Q: What does r²SCAN give for Mn2 Ni1 Si1 [No. 216]?
A: The heat of formation is -0.30 eV atom⁻¹.

Q: What does r²SCAN give for Ti2Mo2C3 [R-3m]?
A: The heat of formation is -0.41 eV atom⁻¹.

Task: estimate the r2SCAN+SOC result for C2 Nb1 V1 [No. 187].
Answer: heat of formation -0.48 eV atom⁻¹

Task: estimate the r²SCAN result for C4 Ga1 Zr6 [No. 63].
Answer: heat of formation -0.92 eV atom⁻¹

Q: What does r2SCAN+rVV10 give for F8 Pd1 Zr1 [No. 7]?
A: The heat of formation is -2.70 eV atom⁻¹.

Task: estimate the RPA@r2SCAN result for TiPdGe [F-43m].
Answer: heat of formation -0.63 eV atom⁻¹

Task: estimate the r²SCAN result for CaGaAl [C2/m].
Answer: heat of formation -0.47 eV atom⁻¹

Task: estimate the r2SCAN+rVV10 result for H2 I1 Tb1 [No. 166].
Answer: heat of formation -1.08 eV atom⁻¹